Computed values

Sr2Ga2Sn3 in C2/m
functional: r2SCAN
n(Sn 5p) per atom summed over filled states: 2.9
occupied Sn 5p band centre relative to EF: -2.57 eV

TaTe2 in R3m
functional: r2SCAN+rVV10
n(Ta 5d) per atom summed over filled states: 4.0
occupied Ta 5d band center relative to the valence band maximum: -2.31 eV
n(Te 5s) per atom summed over filled states: 1.8
occupied Te 5s band center relative to the valence band maximum: -11.12 eV
n(Te 5p) per atom summed over filled states: 4.2
occupied Te 5p band center relative to the valence band maximum: -2.77 eV

HfRh5Si in P4/mmm
functional: r2SCAN
n(Hf 5d) per atom summed over filled states: 2.9
occupied Hf 5d band centre relative to EF: -2.69 eV
n(Rh 4d) per atom summed over filled states: 8.3
occupied Rh 4d band centre relative to EF: -2.56 eV
n(Si 3p) per atom summed over filled states: 2.7
occupied Si 3p band centre relative to EF: -4.01 eV

Ba2Pd3PtAs4 in P-4m2
functional: r2SCAN
n(Ba 5p) per atom summed over filled states: 6.0
occupied Ba 5p band centre relative to EF: -13.22 eV
n(Pd 4d) per atom summed over filled states: 9.3
occupied Pd 4d band centre relative to EF: -3.25 eV
n(Pt 5d) per atom summed over filled states: 9.1
occupied Pt 5d band centre relative to EF: -3.27 eV

TiNbGe2Sb2 in P4mm
functional: r2SCAN
n(Ti 3d) per atom summed over filled states: 3.1
occupied Ti 3d band centre relative to EF: -1.68 eV
n(Nb 4d) per atom summed over filled states: 4.5
occupied Nb 4d band centre relative to EF: -2.47 eV
n(Ge 4s) per atom summed over filled states: 1.3
occupied Ge 4s band centre relative to EF: -8.89 eV

Y3HfRu4 in R-3m
functional: r2SCAN
n(Y 4d) per atom summed over filled states: 2.1
occupied Y 4d band centre relative to EF: -1.96 eV
n(Hf 5d) per atom summed over filled states: 2.7
occupied Hf 5d band centre relative to EF: -2.10 eV
n(Ru 4d) per atom summed over filled states: 7.5
occupied Ru 4d band centre relative to EF: -1.65 eV

Hf6PdGa2 in P-62m
functional: r2SCAN
n(Ga 4p) per atom summed over filled states: 2.5
occupied Ga 4p band centre relative to EF: -2.40 eV

PtGeS4 in C2/m
functional: r2SCAN+rVV10
n(Pt 5d) per atom summed over filled states: 8.2
occupied Pt 5d band center relative to the valence band maximum: -4.16 eV
n(Ge 4s) per atom summed over filled states: 1.3
occupied Ge 4s band center relative to the valence band maximum: -9.16 eV
n(Ge 4p) per atom summed over filled states: 2.2
n(S 3p) per atom summed over filled states: 4.4

K2SrNpO4 in P2/m
functional: r2SCAN+U
n(K 3p) per atom summed over filled states: 5.9
occupied K 3p band center relative to the valence band maximum: -14.07 eV
n(Np 6d) per atom summed over filled states: 1.5
occupied Np 6d band center relative to the valence band maximum: -3.46 eV
n(Np 5f) per atom summed over filled states: 3.8
occupied Np 5f band center relative to the valence band maximum: -1.02 eV

V15Al in Pm-3m
functional: r2SCAN
n(V 3d) per atom summed over filled states: 4.0
occupied V 3d band centre relative to EF: -1.42 eV
n(Al 3p) per atom summed over filled states: 2.7
occupied Al 3p band centre relative to EF: -2.74 eV

Y5Ag4Au in P4/mmm
functional: r2SCAN
n(Y 4d) per atom summed over filled states: 2.1
occupied Y 4d band centre relative to EF: -2.04 eV
n(Ag 4d) per atom summed over filled states: 9.7
occupied Ag 4d band centre relative to EF: -5.22 eV
n(Au 5d) per atom summed over filled states: 9.6
occupied Au 5d band centre relative to EF: -5.07 eV

Tl6RuO6 in R-3
functional: r2SCAN
n(Tl 6s) per atom summed over filled states: 1.6
occupied Tl 6s band centre relative to EF: -4.36 eV
n(Tl 6p) per atom summed over filled states: 0.8
occupied Tl 6p band centre relative to EF: -3.82 eV
n(Ru 4d) per atom summed over filled states: 5.6
occupied Ru 4d band centre relative to EF: -4.37 eV